Compound & Space group & Functional & Result \\
\hline
tetragonal Ta$_{2}$NbRu & #123 & r2SCAN & Nb quadrupolar coupling magnitude 76.9 MHz; max. NQR freq. (Nb) 12.8 MHz; ruthenium electric field gradient (V$_{zz}$) -7.63 ×10²¹ V/m²; electric field gradient asymmetry η at the ruthenium nucleus 0.00; Ru quadrupolar coupling magnitude 84.9 MHz; max. NQR freq. (Ru) 25.5 MHz \\
Cs5SbSe4Cl2 & Amm2 & r2SCAN+rVV10 & Cl quadrupolar coupling magnitude 2.16 MHz; max. NQR freq. (Cl) 1.13 MHz \\
α-Li$_{3}$BN$_{2}$ & - & r2SCAN & N quadrupolar coupling magnitude 0.424 MHz; max. NQR freq. (N) 0.374 MHz \\
BaZn9Al2 & I41/amd & r2SCAN & Al quadrupolar coupling magnitude 5.22 MHz; max. NQR freq. (Al) 1.44 MHz \\
tetragonal GaCrTiO$_{6}$ & #102 & r2SCAN+U & Cr quadrupolar coupling magnitude 20.3 MHz; max. NQR freq. (Cr) 10.2 MHz; titanium electric field gradient (V$_{zz}$) 3.00 ×10²¹ V/m²; electric field gradient asymmetry η at the titanium nucleus 0.67; Ti quadrupolar coupling magnitude 17.9 MHz; max. NQR freq. (Ti) 3.65 MHz \\
ZrTiO4 & I41md & r2SCAN & Ti quadrupolar coupling magnitude 23.4 MHz; max. NQR freq. (Ti) 4.82 MHz \\
monoclinic CaCuAg & #14 & r2SCAN & Cu quadrupolar coupling magnitude 19.4 MHz; max. NQR freq. (Cu) 10.7 MHz; silver electric field gradient (V$_{zz}$) 6.43 ×10²¹ V/m²; electric field gradient asymmetry η at the silver nucleus 0.60 \\
monoclinic Pd$_{2}$InSb & #14 & r2SCAN & Sb quadrupolar coupling magnitude 123 MHz; max. NQR freq. (Sb) 36.0 MHz \\
Sr4GeAs4 & P42/nmc & r2SCAN+rVV10 & Ge quadrupolar coupling magnitude 0.844 MHz; max. NQR freq. (Ge) 0.141 MHz; arsenic electric field gradient (V$_{zz}$) 23.7 ×10²¹ V/m²; electric field gradient asymmetry η at the arsenic nucleus 0.34; As quadrupolar coupling magnitude 179 MHz; max. NQR freq. (As) 90.9 MHz \\
BaCa4 & I4/m & r2SCAN & Ca quadrupolar coupling magnitude 0.592 MHz; max. NQR freq. (Ca) 0.121 MHz \\
orthorhombic LaBSe$_{3}$ & #33 & r2SCAN & B quadrupolar coupling magnitude 2.31 MHz; max. NQR freq. (B) 1.16 MHz \\
C12H16N4NiO4S & C2/c & r2SCAN+rVV10 & S quadrupolar coupling magnitude 1.10 MHz; max. NQR freq. (S) 0.588 MHz \\
trigonal Sr$_{3}$Ga$_{2}$TaO$_{9}$ & #164 & r2SCAN & Ta quadrupolar coupling magnitude 102 MHz; max. NQR freq. (Ta) 21.8 MHz \\
Nb2W3B2 & C2/m & r2SCAN & B quadrupolar coupling magnitude 0.305 MHz; max. NQR freq. (B) 0.155 MHz \\
tetragonal ordered SrIr$_{2}$In$_{0.5}$Ga$_{1.5}$ & #115 & r2SCAN & In quadrupolar coupling magnitude 27.9 MHz; max. NQR freq. (In) 4.64 MHz \\
tetragonal LaAuZnGe$_{2}$ & #119 & r2SCAN & Zn quadrupolar coupling magnitude 10.3 MHz; max. NQR freq. (Zn) 3.08 MHz; germanium electric field gradient (V$_{zz}$) 7.21 ×10²¹ V/m²; electric field gradient asymmetry η at the germanium nucleus 0.11; Ge quadrupolar coupling magnitude 34.2 MHz; max. NQR freq. (Ge) 5.69 MHz \\
monoclinic La$_{8}$PdGa$_{2}$ & #12 & r2SCAN & Ga quadrupolar coupling magnitude 10.5 MHz; max. NQR freq. (Ga) 5.87 MHz \\
tetragonal ordered Zr$_{1.5}$Ti$_{0.5}$Cu & #123 & r2SCAN & Cu quadrupolar coupling magnitude 7.46 MHz; max. NQR freq. (Cu) 3.73 MHz \\
orthorhombic Ti$_{2}$MnSi$_{2}$ & #71 & r2SCAN & Mn quadrupolar coupling magnitude 5.46 MHz; max. NQR freq. (Mn) 1.51 MHz; silicon electric field gradient (V$_{zz}$) 2.53 ×10²¹ V/m²; electric field gradient asymmetry η at the silicon nucleus 0.56 \\
orthorhombic CsLiPaS$_{3}$ & #63 & r2SCAN+rVV10 & Li quadrupolar coupling magnitude 0.056 MHz; max. NQR freq. (Li) 0.031 MHz \\
rhombohedral CaPb(BO$_{3}$)$_{2}$ & #148 & r2SCAN & O quadrupolar coupling magnitude 4.79 MHz; max. NQR freq. (O) 1.27 MHz \\
triclinic Rb$_{2}$HgBe$_{2}$Br$_{6}$ & #2 & r2SCAN+rVV10 & Be quadrupolar coupling magnitude 0.377 MHz; max. NQR freq. (Be) 0.217 MHz \\
trigonal Hf$_{10}$Ga$_{6}$N & #162 & r2SCAN & N quadrupolar coupling magnitude 0.101 MHz; max. NQR freq. (N) 0.076 MHz \\
Sc4NiPt2Zn & R-3m & r2SCAN & Zn quadrupolar coupling magnitude 1.43 MHz; max. NQR freq. (Zn) 0.428 MHz \\